When SnS2/MoSi2N4 bilayer is calculated with r2SCAN+rVV10, the interlayer binding energy is 16.1 meV Å⁻², the vertical distance between the layers is 3.34 Å and the interfacial dipole is 0.0982 eV.